Simulation summary

According to PBEsol+DMFT, SnVS4 (R3m) (in the SnMoS4 lattice) has an electronic heat capacity coefficient γ of 20.124 mJ/(mol K²).
According to r2SCAN, Zn3BeS4 (P-43m) has an isochoric heat capacity (50 K) of 36.8 J/(mol K), an isochoric heat capacity (100 K) of 86.4 J/(mol K), an isochoric heat capacity (200 K) of 148.0 J/(mol K), an isochoric heat capacity (298 K) of 172.0 J/(mol K), an isochoric heat capacity (600 K) of 192.0 J/(mol K) and an isochoric heat capacity (1000 K) of 196.8 J/(mol K).